compound & space group & theory & result \\
\hline
triclinic Mn5Sc2 & P-1 & DFT-r2SCAN & unit cell volume (77 atoms) 1274 Å³ \\
monoclinic CuZnGa2In2O8 & Pm & PET-OMat-S (machine-learned potential) & conventional cell volume 169.4 Å³; number of formula units Z 1; volume per atom 12.10 Å³ \\
trigonal Al2Ga3BN6 & P3m1 & DFT-r2SCAN & conventional cell volume 122.6 Å³; number of atoms in the cell 12; volume per atom 10.22 Å³ \\
BaCaBiH & P-6m2 & DFT-HSE06 & unit cell volume (Z = 1) 118.2 Å³ \\
monoclinic NaHS & P21/m & DFT (LDA) & cell volume V (6 atoms) 92.85 Å³ \\
triclinic BiSn4Ag2Ni6Sb & P1 & PET-OMat-S (machine-learned potential) & volume of the conventional unit cell 252.8 Å³; number of atoms in the cell 14 \\
hexagonal AlHf2 & P63/mmc & DFT-r2SCAN & unit cell volume (6 atoms) 118.4 Å³ \\
cubic SnZrBa2O6 & Fm-3m & MS-B86bl & conventional cell volume (40 atoms) 589.9 Å³; volume per atom 14.75 Å³ \\
monoclinic FeTeSe & P2/m & PET-OMat-S (machine-learned potential) & unit cell volume (6 atoms) 114.1 Å³; volume per atom 19.02 Å³ \\
orthorhombic Ga3AsP3H3 & Cmc21 & HSEsol & volume of the conventional unit cell (Z = 4) 684.8 Å³ \\
ZnPTe3 & C2/m & optB88-vdW & cell volume V (Z = 4) 609.1 Å³; volume per atom 30.45 Å³ \\
InGaPAs & Pmm2 & PET-OMAD-S (machine-learned potential) & unit cell volume 96.00 Å³; number of atoms in the cell 4 \\
tetragonal In2PAs & P-4m2 & DFT (LDA) & volume of the unit cell 103.6 Å³; number of formula units Z 1 \\
hexagonal InPt2Sb & P-6m2 & r2SCAN+rVV10 & unit-cell volume 80.56 Å³; number of atoms in the cell 4 \\
monoclinic PtTeSe & P2/m & BEEF-vdW & unit cell volume 150.1 Å³; number of atoms in the cell 6 \\
monoclinic HfFe2Se4 & C2/c & HSE06+D3 & volume of the conventional unit cell 1256 Å³; number of formula units Z 8 \\
triclinic Mo2WNbO8 & P1 & PBE+D3(BJ) & unit cell volume (Z = 1) 139.7 Å³ \\
rhombohedral ordered Sn0.5Ge0.1Si0.4 & R3m & GFN1-xTB (tight binding) & unit cell volume (hexagonal axes) 830.3 Å³; number of atoms in the cell 30 \\
orthorhombic InOBr & Pmmn & rev-vdW-DF2 & unit cell volume 130.4 Å³; number of formula units Z 2 \\
rhombohedral Al2YLaO6 & R32 & DFT-PBE & unit-cell volume (hexagonal axes, 30 atoms) 325.2 Å³ \\
hexagonal Mn2Gd2I & P-6m2 & r2SCAN+rVV10 & unit cell volume 125.0 Å³; number of formula units Z 1 \\
CdBe3SeTe3 & Amm2 & PET-OMat-S+D3(BJ) (machine-learned potential) & unit cell volume (Z = 2) 374.1 Å³ \\
beta-Mo2ZrO8 & - & DFT-r2SCAN & cell volume 575.1 Å³; number of formula units Z 4 \\
AlOCl & Pmmn & vdW-DF-cx & volume of the conventional unit cell 91.02 Å³; number of atoms in the cell 6 \\
monoclinic Pb4MgS4Se & C2/m & PET-OMAD-S (machine-learned potential) & volume of the unit cell 492.8 Å³; number of atoms in the cell 20 \\
orthorhombic HfSi2O6 & C222 & DFT-PBE & volume of the conventional unit cell 315.0 Å³; number of formula units Z 2 \\
cubic VAlO4 & F-43m & PET-OMat-S+D3(BJ) (machine-learned potential) & unit cell volume (Z = 4) 519.4 Å³ \\
Yb2CdPb & P4/mmm & BEEF-vdW & cell volume 117.7 Å³; number of atoms in the cell 4 \\
cubic ordered PbTe0.25S0.75 & Pm-3m & DFT-PBE & conventional cell volume 237.4 Å³; number of atoms in the cell 8 \\
trigonal ZrSiC2 & P3m1 & DFT-r2SCAN & volume of the unit cell (4 atoms) 53.47 Å³ \\
tetragonal OsCrSr2O6 & P4/mcc & r2SCAN+U & unit-cell volume 238.4 Å³; number of atoms in the cell 20 \\
Tl3CaPu2Te6 & C2/m & r2SCAN+rVV10 & volume of the unit cell 838.3 Å³; number of atoms in the cell 24 \\